Calculated properties

[r²SCAN+rVV10] Pt0.048Hf0.952Se2 (P-3m1), substitutionally disordered alloy: mixing enthalpy ΔH_mix = 12.0 meV atom⁻¹, alloy interaction parameter = 0.797 eV per shared site, density = 7.44 g cm⁻³, excess volume over the linear Vegard interpolation between end members = 0.2 %
[DFT-r2SCAN] Ni3Si0.5Ge0.5 (Pm-3m), substitutionally disordered alloy: mixing enthalpy ΔH_mix = 1.9 meV atom⁻¹, alloy interaction parameter = 0.030 eV per shared site, density = 8.78 g cm⁻³, excess volume over the linear Vegard interpolation between end members = 0.0 %
[DFT-r2SCAN] Ba0.35Sr0.65WO4 (I41/a), substitutionally disordered alloy: mixing enthalpy ΔH_mix = 6.4 meV atom⁻¹, alloy interaction parameter = 0.168 eV per shared site, density = 6.33 g cm⁻³, excess volume over the linear Vegard interpolation between end members = 0.1 %
[DFT-r2SCAN] CuSc0.367Al0.633O2 (R-3m), substitutionally disordered alloy: mixing enthalpy ΔH_mix = 42.0 meV atom⁻¹, alloy interaction parameter = 0.723 eV per shared site, density = 4.92 g cm⁻³, excess volume over the linear Vegard interpolation between end members = 0.1 %
[r²SCAN+U] Mg0.25Ni1.75V2O7 (P21/c), substitutionally disordered alloy: mixing enthalpy ΔH_mix = 0.0 meV atom⁻¹, alloy interaction parameter = 0.001 eV per shared site, density = 4.28 g cm⁻³, excess volume over the linear Vegard interpolation between end members = -0.1 %
[DFT-r2SCAN] Ni3Ge0.25Sn0.75 (Pm-3m), substitutionally disordered alloy: mixing enthalpy ΔH_mix = 10.6 meV atom⁻¹, alloy interaction parameter = 0.226 eV per shared site, density = 9.66 g cm⁻³, excess volume over the linear Vegard interpolation between end members = 0.2 %
[r²SCAN+U] Ba2V0.25Fe0.75O4 (P21/c), substitutionally disordered alloy: mixing enthalpy ΔH_mix = -65.2 meV atom⁻¹, alloy interaction parameter = -2.433 eV per shared site, spin magnetisation per atom = 0.46 μB/atom, density = 5.42 g cm⁻³, excess volume over the linear Vegard interpolation between end members = 0.9 %